Simulation summary

* orthorhombic Ge$_{2}$Si in Imma, #74, applied [001]–[100] shear of +2.25%: mBJ theoretical band gap 0.90 eV
* tetragonal Mn$_{3}$Co$_{4}$Ge in I4/mmm, #139: r²SCAN volume 11.5 Å³ per atom
* orthorhombic SrMgPt in Pnma, #62: r²SCAN density 7.07 g/cm³, energy above competing phases -47 meV/atom, cohesive energy 3.86 eV/atom, states at Fermi level 0.31 per eV per atom
* monoclinic U$_{4}$CPO$_{2}$ in C2/m, #12: r²SCAN density 12.77 g/cm³, energy above competing phases 122 meV/atom, cohesive energy 6.50 eV/atom, states at Fermi level 0.85 per eV per atom
* WMoS$_{3}$Se, two-dimensional structure: rev-vdW-DF2 theoretical smallest direct gap 1.636 eV
* orthorhombic TaGe$_{2}$ in Fddd, #70, element: Ta: r2SCAN+rVV10 field gradient Vzz at Ta -26.29 10²¹ V/m², asymmetry η of the gradient at Ta 0.23, quadrupole coupling of ¹⁸¹Ta 2014.8 MHz, frequency of ¹⁸¹Ta's highest NQR line 429.42 MHz
* orthorhombic K$_{2}$MnO$_{4}$ in Pnma, #62, j: 0.1, double counting: following, kelvin: 600: PBEsol+DMFT at 600 K with J = 0.1 eV, paramagnetic paramagnet's gap by DMFT 0.0 eV, paramagnet's largest lasting local moment along one axis by DMFT 0.6 μB, largest instantaneous local moment along one axis by DMFT 1.67 μB
* cubic Fe$_{4}$C in Pm$\bar{3}$m, #221: r²SCAN (remark: doubtful) elastic constant C11 214.8 GPa, elastic constant C12 184.8 GPa, elastic constant C44 -72.57 GPa